Simulation summary

PBEsol, harmonic gives KAu5 [P6/mmm] (element: Au) a PBEsol frequency of the lowest zone-center optical mode (imaginary given as negative) of 63 cm-1, a GGA-PBEsol frequency of the top Gamma-point phonon excluding the LO shift of 176 cm-1, a lowest phonon frequency at cell-doubling q-points (PBEsol, negative if imaginary) of 33 cm-1, a largest imaginary phonon frequency from PBEsol (shown as negative, 0 if none) of 0 cm-1, an upper edge of the PBEsol phonon spectrum of 194 cm-1 and an average phonon wavenumber in GGA-PBEsol of 98 cm-1.